* tetragonal WSi₂ (001)/cubic GeTe (100) interface: r²SCAN+rVV10 minimum atom–atom distance between film and substrate 2.42 Å, interfacial dipole 0.27 eV